{"formula": "rhombohedral indium gallium copper oxide (InGaCuO₄)", "sg": "R3m, No. 160", "xc": "CHGNet 0.3.0 (machine-learned potential)", "volume of the conventional unit cell (hexagonal axes) [Å³]": 251.9, "number of atoms in the cell": 21}
{"formula": "triclinic BeAlGaTe₃Se", "sg": "P1, No. 1", "xc": "B3LYP+SOC", "volume of the conventional unit cell (7 atoms) [Å³]": 201.7, "volume per atom [Å³]": 28.82}